Formula  Space group  Theory  Result
Cs2NaRhF6  Fm-3m  HSE06  cell volume 681.0 Å³; number of atoms in the cell 40; volume per atom 17.03 Å³
CdSiP2  I-42d  PET-OMAD-S (machine-learned potential)  cell volume (16 atoms) 334.7 Å³; volume per atom 20.92 Å³
rhombohedral BiAlO3  -  rev-vdW-DF2  cell volume (hexagonal axes, Z = 6) 335.4 Å³
CrTeO6  P4mm  PBEsol  cell volume 103.1 Å³; number of formula units Z 1
Cd3ZnHg2O6  C2/c  PBEsol  cell volume 691.5 Å³; number of formula units Z 4
Ca3Pb  Pm-3m  PET-OMAD-S (machine-learned potential)  cell volume 124.7 Å³; number of atoms in the cell 4; volume per atom 31.16 Å³
Hf2Zr3O10  C2/m  r2SCAN  cell volume 325.5 Å³; number of formula units Z 2
M'-LuTaO4  P2/c  r2SCANh  cell volume (Z = 2) 142.2 Å³; volume per atom 11.85 Å³
GaAlSb2  R3m  PET-OMat-S (machine-learned potential)  cell volume (hexagonal axes, 12 atoms) 361.6 Å³
NaSbO3  Im-3  r2SCAN  cell volume 457.6 Å³; number of formula units Z 8; volume per atom 11.44 Å³
TiV2SnH2  Ama2  r2SCAN  cell volume 271.4 Å³; number of formula units Z 4
LaZn2GeP  Cmcm  MACE-MPA-0 (machine-learned potential)  cell volume (Z = 4) 415.9 Å³
β-cobalt monoaluminide  -  r2SCAN, at 300 K with vibrations  cell volume 23.02 Å³; number of formula units Z 1
HfZr2Se6  P-31m  r2SCAN+D3(BJ)  cell volume (Z = 1) 228.8 Å³
FrTlBr2  R-3m  PET-MAD-S 1.6 (machine-learned potential)  cell volume (hexagonal axes, Z = 3) 517.9 Å³
bismuth scandium oxide  R3m  r2SCAN  cell volume (hexagonal axes, Z = 3) 220.2 Å³
Rb2KNbO4  I-42m  SevenNet-l3i5+D3(BJ) (machine-learned potential)  cell volume 375.6 Å³; number of formula units Z 2
Li2BaAsP  I4mm  SOGGA  cell volume 199.8 Å³; number of atoms in the cell 10
K2Sc2Se3  R-3m  r2SCAN  cell volume (hexagonal axes) 607.9 Å³; number of atoms in the cell 21
LiNbO3-type magnesium titanium trioxide  -  TPSS  cell volume (hexagonal axes, 30 atoms) 310.1 Å³
Zr4PdZn  P4/mmm  r2SCAN  cell volume 120.8 Å³; number of atoms in the cell 6
SrW8O24  I-42m  r2SCAN+U  cell volume (66 atoms) 896.9 Å³
barium metagermanate  P21/c  r2SCAN  cell volume (20 atoms) 353.4 Å³; volume per atom 17.67 Å³
CsCl-type RhIn  -  r2SCAN  cell volume 33.19 Å³; number of formula units Z 1